First-principles data

Crystal, Functional, Remark, Result
WTeSe/PtTe2 van der Waals heterostructure, HSE06 with r2SCAN's spin-orbit shift, -, calculated bandgap of PtTe2 0.646 eV; calculated bandgap of WTeSe 1.49 eV
MgAl2Se4 on ZrSe3, HSE06 with r2SCAN's spin-orbit shift, -, calculated bandgap of ZrSe3 1.22 eV; calculated bandgap of MgAl2Se4 2.10 eV
AlOCl on In2Se3-tet, HSE06 with r2SCAN's spin-orbit shift, -, calculated bandgap of In2Se3-tet 1.50 eV; calculated bandgap of AlOCl 7.51 eV
MoTe2/Mo0.25W0.75Se2 van der Waals heterostructure, HSE06 with r2SCAN's spin-orbit shift, -, calculated bandgap of Mo0.25W0.75Se2 1.74 eV; calculated bandgap of MoTe2 1.37 eV
PtTeS/ZrNBr van der Waals heterostructure, HSE06 with r2SCAN's spin-orbit shift, -, calculated bandgap of ZrNBr 2.58 eV; calculated bandgap of PtTeS 1.23 eV
MoTe2 on WTeS, HSE06 with r2SCAN's spin-orbit shift, -, calculated bandgap of WTeS 1.649 eV; calculated bandgap of MoTe2 1.367 eV
In2Se3-oct/SbI3 van der Waals heterostructure, HSE06 with r2SCAN's spin-orbit shift, -, calculated bandgap of SbI3 2.416 eV; calculated bandgap of In2Se3-oct 1.504 eV
HfS2/WSTe van der Waals heterostructure, HSE06 with r2SCAN's spin-orbit shift, "unreliable, as it has next to no gap", calculated bandgap of WSTe 1.65 eV; calculated bandgap of HfS2 2.01 eV
MoSeTe/WTe2 van der Waals heterostructure, HSE06 with r2SCAN's spin-orbit shift, -, calculated bandgap of WTe2 1.14 eV; calculated bandgap of MoSeTe 1.59 eV
WTeS/Mo0.25W0.75Te2 van der Waals heterostructure, HSE06 with r2SCAN's spin-orbit shift, -, calculated bandgap of Mo0.25W0.75Te2 1.22 eV; calculated bandgap of WTeS 1.65 eV
In2Se3-down on In2Se3-up, HSE06 with r2SCAN's spin-orbit shift, "unreliable, as it has next to no gap", calculated bandgap of In2Se3-up 1.504 eV; calculated bandgap of In2Se3-down 1.504 eV
GeI2/MoTe2 van der Waals heterostructure, HSE06 with r2SCAN's spin-orbit shift, -, calculated bandgap of MoTe2 1.367 eV; calculated bandgap of GeI2 2.665 eV